{"formula": "TiTaIn2", "sg": "P4/mmm", "xc": "PBEsol+DMFT", "Sommerfeld coefficient γ [mJ/(mol K²)]": 7.768}
{"formula": "tetragonal TiPd2 intermetallic", "sg": "I4/mmm, tetragonal", "case": "ε_[100] = +2%, uniaxial", "xc": "PBEsol+DMFT", "Sommerfeld coefficient γ [mJ/(mol K²)]": 5.007}
{"formula": "tetragonal TiRh4Zn2Ge (titanium rhodium zinc germanide)", "sg": "P4/mmm, tetragonal", "case": "-2% (001) biaxial strain", "xc": "PBEsol+DMFT", "Sommerfeld coefficient γ [mJ/(mol K²)]": 4.632}
{"formula": "cubic TiCo intermetallic", "sg": "Pm-3m, cubic", "case": "ε_[111] = -1.2%, uniaxial", "xc": "PBEsol+DMFT", "Sommerfeld coefficient γ [mJ/(mol K²)]": 9.490}